{"compound": "triclinic CuS2O7", "space_group": "P-1", "method": "r2SCAN", "entropy of lattice vibrations at 50 K [J/(mol K)]": 18, "entropy of lattice vibrations at 100 K [J/(mol K)]": 53, "entropy of lattice vibrations at 200 K [J/(mol K)]": 120, "entropy of lattice vibrations at 298 K [J/(mol K)]": 177, "entropy of lattice vibrations at 600 K [J/(mol K)]": 307, "entropy of lattice vibrations at 1000 K [J/(mol K)]": 422}
{"compound": "CoIr2Al3", "space_group": "P4/mmm", "method": "r2SCAN", "E above hull [meV atom⁻¹]": 8, "atomisation energy per atom [eV atom⁻¹]": 5.84, "density of states at the Fermi energy [per eV per atom]": 0.16, "bare Sommerfeld coefficient [mJ/(mol K²)]": 2.28, "volumetric mass density [g cm⁻³]": 11.36, "ΔEf with SOC [eV atom⁻¹]": -0.867}
{"compound": "orthorhombic CuNi5Co2", "space_group": "Immm", "method": "r2SCAN", "E above hull [meV atom⁻¹]": 109, "atomisation energy per atom [eV atom⁻¹]": 4.48, "density of states at the Fermi energy [per eV per atom]": 0.87, "bare Sommerfeld coefficient [mJ/(mol K²)]": 16.40, "volumetric mass density [g cm⁻³]": 9.10}
{"compound": "rhombohedral PdCu2Ir2", "space_group": "R-3m", "method": "PBEsol+DMFT", "electronic specific heat coefficient Cel/T [mJ/(mol K²)]": 8.485}
{"compound": "monoclinic ZnNb2Cl6", "space_group": "C2/m", "method": "PBEsol+DMFT", "electronic specific heat coefficient Cel/T [mJ/(mol K²)]": 14.022}
{"compound": "BSF7", "space_group": "R3", "method": "a learned potential, harmonic, at constant volume, on a structure that the potential relaxed and DFT didn't", "MLIP harmonic CV(298 K) [J/(mol K)]": 153.9}
{"compound": "orthorhombic Sn4CaTe5", "space_group": "Immm", "method": "r²SCAN+rVV10", "CV,m at 50 K [J/(mol K)]": 155, "CV,m at 100 K [J/(mol K)]": 217, "CV,m at 200 K [J/(mol K)]": 240, "CV,m at 298 K [J/(mol K)]": 245, "CV,m at 600 K [J/(mol K)]": 248, "CV,m at 1000 K [J/(mol K)]": 249}
{"compound": "orthorhombic Zn2Pd3Si", "space_group": "Cmmm", "method": "r2SCAN", "E above hull [meV atom⁻¹]": 50, "atomisation energy per atom [eV atom⁻¹]": 3.84, "density of states at the Fermi energy [per eV per atom]": 0.34, "bare Sommerfeld coefficient [mJ/(mol K²)]": 4.80, "volumetric mass density [g cm⁻³]": 9.54}
{"compound": "hexagonal SnRuMg2", "space_group": "P63/mmc", "method": "r2SCAN", "E above hull [meV atom⁻¹]": 32, "atomisation energy per atom [eV atom⁻¹]": 3.42, "density of states at the Fermi energy [per eV per atom]": 0.53, "bare Sommerfeld coefficient [mJ/(mol K²)]": 5.00, "volumetric mass density [g cm⁻³]": 5.77, "ΔEf with SOC [eV atom⁻¹]": -0.178}
{"compound": "trigonal W5Mo4", "space_group": "P-3m1", "method": "PBEsol+DMFT", "electronic specific heat coefficient Cel/T [mJ/(mol K²)]": 11.106}
{"compound": "amorphous B45C10N45 (mass density 1.925 g cm⁻³)", "method": "r²SCAN+rVV10", "remark": "a learned potential made the glass", "vibrational entropy (300 K) [k_B per atom]": 0.954, "zero-point energy [meV atom⁻¹]": 146}
{"compound": "chalcopyrite CuBSe2", "space_group": "I-42d", "method": "PBEsol", "minimum optical phonon frequency ω_min at the Γ point (imaginary modes negative) [cm-1]": 73.00, "directionally averaged linear coefficient of thermal expansion (CTE) at room temperature [ppm/K]": 7.899, "Grüneisen parameter at room temperature": 1.129, "Cp at room temperature [J/(mol K)]": 85.44, "S(298.15 K) [J/(mol K)]": 108.08}